Computed values

r2SCAN with the RPA's correction predicts that a neutral N-site vacancy (VN) in cubic antiperovskite Mn₃InN has an energy of a vacancy of N with the RPA's correction of 1.39 eV.